With r²SCAN, we obtain for skutterudite LaOs4P12 a plasma frequency ωp of 1.71 eV, a r.m.s. Fermi speed of 2.38 ×10⁵ m/s and an interconnect figure of merit ρλ of 43.7 ×10⁻¹⁶ Ω m².